Sc3Ir4In (space group R-3m) | r²SCAN | reflectance trough wavelength: 400 nm | reflectance at the local minimum of the reflection spectrum: 34 %
YMg2Ir (space group Cmcm) | r²SCAN | reflectance trough wavelength: 470 nm | reflectance at the local minimum of the reflection spectrum: 47 %
Ti3Zn (space group Pm-3m) | r²SCAN | reflectance trough wavelength: 480 nm | reflectance at the local minimum of the reflection spectrum: 48 %
LaMg9Ag2 (space group I4_1/amd) | r²SCAN | reflectance trough wavelength: 460 nm | reflectance at the local minimum of the reflection spectrum: 63 %
UAl3C3 (space group P6_3/mmc) | r²SCAN | reflectance trough wavelength: 490 nm | reflectance at the local minimum of the reflection spectrum: 31 %
Zr3GeAs2 (space group Immm) | r²SCAN | reflectance trough wavelength: 720 nm | reflectance at the local minimum of the reflection spectrum: 39 %
YCr2O6 (space group P-31m) | r2SCAN+U | reflectance trough wavelength: 420 nm | reflectance at the local minimum of the reflection spectrum: 13 %
Y2NbMnSi2 (space group P-4m2) | r²SCAN | reflectance trough wavelength: 660 nm | reflectance at the local minimum of the reflection spectrum: 44 %
LaPdPtAl (space group P-6m2) | r²SCAN | reflectance trough wavelength: 500 nm | reflectance at the local minimum of the reflection spectrum: 35 %
CuSe (space group F-43m) | r²SCAN | reflectance trough wavelength: 500 nm | reflectance at the local minimum of the reflection spectrum: 9 %
Sr4Mg3Al (space group P4/mmm) | r²SCAN | reflectance trough wavelength: 670 nm | reflectance at the local minimum of the reflection spectrum: 54 %
Ba2Sr3Ga5Sn (space group P-6m2) | r²SCAN | reflectance trough wavelength: 440 nm | reflectance at the local minimum of the reflection spectrum: 46 %
NiPtTe2 (space group P3m1) | r2SCAN+rVV10 | reflectance trough wavelength: 440 nm | reflectance at the local minimum of the reflection spectrum: 28 %
Sr6RhIr (space group C2/m) | r2SCAN+rVV10 | reflectance trough wavelength: 420 nm | reflectance at the local minimum of the reflection spectrum: 41 %
La3MgZn2 (space group P4/mmm) | r²SCAN | reflectance trough wavelength: 540 nm | reflectance at the local minimum of the reflection spectrum: 59 %
Mg3Bi (space group P6_3/mmc) | r²SCAN | reflectance trough wavelength: 600 nm | reflectance at the local minimum of the reflection spectrum: 63 %
NbNi2Ir (space group Pmmn) | r²SCAN | reflectance trough wavelength: 540 nm | reflectance at the local minimum of the reflection spectrum: 59 %
Ti3AgN (space group Pm-3m) | r²SCAN | reflectance trough wavelength: 450 nm | reflectance at the local minimum of the reflection spectrum: 45 %
Ca2Ni2Zn (space group Immm) | r²SCAN | reflectance trough wavelength: 520 nm | reflectance at the local minimum of the reflection spectrum: 51 %
ErPdIn (space group P-62m) | r²SCAN | reflectance trough wavelength: 560 nm | reflectance at the local minimum of the reflection spectrum: 46 %
YTe (space group P63/mmc) | r2SCAN+rVV10 | reflectance trough wavelength: 420 nm | reflectance at the local minimum of the reflection spectrum: 16 %
Zr2FeCo (space group P4/mmm) | r²SCAN | reflectance trough wavelength: 430 nm | reflectance at the local minimum of the reflection spectrum: 47 %
ZrNb2Al4 (space group I4/mmm) | r²SCAN | reflectance trough wavelength: 620 nm | reflectance at the local minimum of the reflection spectrum: 48 %
Sr4AlSn3 (space group Pmm2) | r²SCAN | reflectance trough wavelength: 450 nm | reflectance at the local minimum of the reflection spectrum: 41 %
Sc2ZrRh3 (space group Cmmm) | r²SCAN | reflectance trough wavelength: 450 nm | reflectance at the local minimum of the reflection spectrum: 32 %
CaY2ScS4 (space group P2/m) | r²SCAN | reflectance trough wavelength: 440 nm | reflectance at the local minimum of the reflection spectrum: 3 %
PtCuAg (space group I4mm) | r²SCAN | reflectance trough wavelength: 700 nm | reflectance at the local minimum of the reflection spectrum: 59 %
NaCl-type LaO | r²SCAN | reflectance trough wavelength: 410 nm | reflectance at the local minimum of the reflection spectrum: 13 %
Sr3Ni4As4 (space group Immm) | r²SCAN | reflectance trough wavelength: 600 nm | reflectance at the local minimum of the reflection spectrum: 40 %
Mg4Zn3Sn (space group P4/mmm) | r²SCAN | reflectance trough wavelength: 560 nm | reflectance at the local minimum of the reflection spectrum: 75 %
Y2Cu4Ge3Si (space group P-4m2) | r²SCAN | reflectance trough wavelength: 660 nm | reflectance at the local minimum of the reflection spectrum: 50 %
Sc2InSi (space group Amm2) | r²SCAN | reflectance trough wavelength: 740 nm | reflectance at the local minimum of the reflection spectrum: 42 %